DFT results

Within GGA-PBEsol, TiZrBi in #139 is found to have a unit cell volume of 258.6 Å³ and a number of atoms in the cell of 12.
Within SevenNet-0 (machine-learned potential), La4As2O3 in #187 is found to have a unit cell volume of 205.4 Å³ and a number of formula units Z of 1.